Calculated properties

r²SCAN gives AuPt4 (space group Immm, No. 71) an E_above_hull of 44 meV per atom, a cohesive energy Ec of 5.19 eV/atom, a total density of states (TDOS) at EF of 1.48 per eV per atom, a band value of the electronic specific heat coefficient of 17.45 mJ/(mol K²) and a crystal density of 20.68 g cm⁻³.
r²SCAN predicts that In2RhZr (space group Cmcm, No. 63) has an E_above_hull of 76 meV per atom, a cohesive energy Ec of 4.50 eV/atom, a total density of states (TDOS) at EF of 0.26 per eV per atom, a band value of the electronic specific heat coefficient of 2.48 mJ/(mol K²) and a crystal density of 8.76 g cm⁻³.
PBEsol+DMFT predicts that Nb6PdRh (space group Pm-3, No. 200) has a Sommerfeld parameter γ of 16.128 mJ/(mol K²).
r²SCAN gives PdSi2Y (space group Pnma, No. 62) an E_above_hull of 0.0 meV per atom, a cohesive energy Ec of 5.28 eV/atom, a total density of states (TDOS) at EF of 0.30 per eV per atom, a band value of the electronic specific heat coefficient of 2.84 mJ/(mol K²) and a crystal density of 5.91 g cm⁻³.
PET-OMAD-S (machine-learned potential) gives BiMgPSn (space group I212121, No. 24) a softest optical mode frequency at q = 0 (negative if unstable) of 40.68 1/cm, a mean coefficient of linear thermal expansion at T = 300 K of 12.40 ppm/K, a Grüneisen γ(300 K) of 1.152, a heat capacity Cp at 300 K of 94.40 J/(mol K) and a S at 298.15 K of 154.36 J/(mol K).
r²SCAN gives BaPdSi2 (space group Pmmn, No. 59) an E_above_hull of 20 meV per atom, a cohesive energy Ec of 4.50 eV/atom, a total density of states (TDOS) at EF of 0.34 per eV per atom, a band value of the electronic specific heat coefficient of 3.24 mJ/(mol K²) and a crystal density of 5.45 g cm⁻³.
r2SCAN+rVV10 predicts that CuRbSTe2Zr (space group Cmcm, No. 63) has an E_above_hull of 19 meV per atom, a cohesive energy Ec of 4.29 eV/atom, a total density of states (TDOS) at EF of 0.03 per eV per atom, a band value of the electronic specific heat coefficient of 0.36 mJ/(mol K²), a crystal density of 5.43 g cm⁻³ and a formation enthalpy with spin-orbit coupling of -1.112 eV/atom.
r2SCAN+rVV10, harmonic predicts that I3La3P (space group I4132, No. 214) has a r2SCAN ratio of the top to the bottom of the first phonon gap (1 if gapless) of 1.84, a phonon zero-point energy computed with the r2SCAN functional of 21.8 meV per atom and a r2SCAN vibrational entropy at 298 K of 305.2 J/(mol K).